Computed values

formula	space group	functional	single-axis rms displacement u_rms (Zr, 298 K) [angstrom]	single-axis rms displacement u_rms (Nb, 298 K) [angstrom]	single-axis rms displacement u_rms (O, 298 K) [angstrom]
rhombohedral ZrNb₃O₆	R3̄, rhombohedral	DFT-r2SCAN	0.058	0.055	0.075